Simulation summary

## Ag4Ca2GaZn3 in P-4m2
r2SCAN meta-GGA results
shear modulus: 10.8 GPa
Young's modulus: 30.7 GPa
Poisson ratio: 0.42
density: 6.36 g/cm³
hydrostatic bulk modulus: 62.9 GPa
universal anisotropy index: 4.8

## Ge3Rh6SiSr in P-6m2
r2SCAN meta-GGA results
quadrupole coupling size (Ge): 38.4 MHz
highest NQR line (Ge): 6.36 MHz
field gradient Vzz (Si): 0.76 ×10²¹ V/m²
field gradient's asymmetry (Si): 0.00

## Al2O3, V_O-mediated C_O diffusion, corundum, charge state 0
HSE06 hybrid DFT results
remark: this method missed its lab check
migration barrier (in all three dimensions): 2.88 eV

## CaNd3Sc4Te8 in P-3m1
r2SCAN, from the optical spectrum results
plasma energy of the free electrons: 2.23 eV